Computed values

Q: What does r²SCAN+D3(BJ) give for C₁₀H₂₄P₂O₄ (C2/m, no. 12)?
A: The volume is 9.3 Å^3/atom.

Task: estimate the r2SCAN result for CeThN₂ (R3̄m, no. 166).
Answer: volume 17.1 Å^3/atom

Q: What does LDA give for AlHfZn₄ (P6/mmm, no. 191)?
A: The volume is 14.9 Å^3/atom.

Task: estimate the r2SCAN result for SrCoIO₆ (P312, no. 149).
Answer: volume 13.2 Å^3/atom